Pd₇Se₄ (space group P2₁2₁2, #18)
functional: r2SCAN
total magnetic moment per formula unit: 0.00 μB

Sn₂GeSi (space group I4̄2d, #122)
functional: r2SCAN
total magnetic moment per formula unit: 0.00 μB

ZnC₄O₄ (space group I4̄, #82)
functional: r²SCAN+rVV10
total magnetic moment per formula unit: 0.00 μB

Co2Zn (space group P21/m)
functional: r2SCAN
total magnetic moment per formula unit: 3.39 μB

Ti₃AuSb₅ (space group P4/mmm, #123)
functional: r²SCAN+rVV10
total magnetic moment per formula unit: 1.49 μB

TiTa₂C₃ (space group Immm, #71)
functional: r2SCAN
total magnetic moment per formula unit: 0.00 μB

Mn₃FePb₂F₁₂ (space group C2, #5)
functional: HSE06
remark: another spin order may be lower
total magnetic moment per formula unit: 19.00 μB

MgGa₂SnN₄ (space group Pmn2₁, #31)
functional: r²SCAN+rVV10
total magnetic moment per formula unit: 0.00 μB

AuAlO₃ (space group C2/m, #12)
functional: r²SCAN+rVV10
total magnetic moment per formula unit: 0.00 μB

Sr2PtGe3 (space group Pmm2)
functional: r2SCAN
total magnetic moment per formula unit: 0.00 μB

Co2GaSb (space group P21)
functional: r²SCAN+rVV10
remark: the magnetic order is undecided
total magnetic moment per formula unit: 0.00 μB

Fe₁₀CoNi (space group P1̄, #2)
functional: r2SCAN
remark: another spin order may be lower
total magnetic moment per formula unit: 29.64 μB